Calculated properties

half-Heusler ScPdBi by DFT (r2SCAN) -> frequency of the lowest Γ-point optical mode (negative values denote imaginary frequencies) 148.0 cm^-1, mean phonon thermal conductivity κph at a temperature of 300 K 9.005 W/m-K, average lattice thermal conductivity of the isotopically pure crystal at 300 K 9.083 W/m-K